* MgCrN2 (P6_3/mmc): r²SCAN crystal density 5.00 g/cm^3, signed distance to the hull of all other phases (positive above) 34 meV atom⁻¹, cohesive energy (E_coh) 4.51 eV atom⁻¹
* Hf2CN (R-3m): isotropic Eliashberg theory in PBEsol T_c (isotropic Migdal–Eliashberg) 0.8 K
* CsRbAgF6 (I-4m2): r²SCAN (remark: the magnetic order is undecided) maximum magnetic moment on an individual atom 0.37 μB, saturation magnetic polarisation J_s 0.00 T, E(lowest non-FM order) − E(FM) -1 meV per magnetic atom
* ordered Sr0.5Ca0.5I0.5Br1.5 (Pc): r2SCAN+rVV10 crystal density 4.14 g/cm^3, signed distance to the hull of all other phases (positive above) 38 meV atom⁻¹, cohesive energy (E_coh) 3.89 eV atom⁻¹
* Bi2CoMnO6 (R3): r²SCAN crystal density 8.74 g/cm^3, cohesive energy (E_coh) 4.44 eV atom⁻¹
* AgCN (R3m): r²SCAN crystal density 4.07 g/cm^3, signed distance to the hull of all other phases (positive above) 475 meV atom⁻¹, cohesive energy (E_coh) 4.62 eV atom⁻¹; vs experiment: density 3.95 g/cm³ (given as specific gravity)
* La2CrO2Br4 (P-1): r2SCAN+U volume per atom 27.3 A^3/atom
* NbSiC2 (P-4m2): GGA-PBEsol Debye temperature from elastic constants 445.0 K